Simulation summary

orthorhombic MgFeCrO4 (space group Imma) (temperature: 300, mass of: Fe, mass: 300.0) was studied in Boltzmann equation in the hybrid HSE06, with Fe's mass set to 300 (remark: without scattering by spins), where its κ_ph,b (300 K, HSE06 BTE, modified mass for one atomic species) equals 20.08 W/mK and its κ_ph parallel to c at 300 K from the Peierls–Boltzmann equation at the HSE06 level, with one element assigned a different mass equals 18.48 W/mK.

MgNi4O8 (space group R-3m) (temperature: 300, mass of: Mg, mass: 200.0) was studied in Boltzmann equation in the hybrid HSE06, with Mg's mass set to 200 (remark: without scattering by spins, k-mesh untested), where its κ_ph,b (300 K, HSE06 BTE, modified mass for one atomic species) equals 24.43 W/mK and its κ_ph parallel to c at 300 K from the Peierls–Boltzmann equation at the HSE06 level, with one element assigned a different mass equals 6.98 W/mK.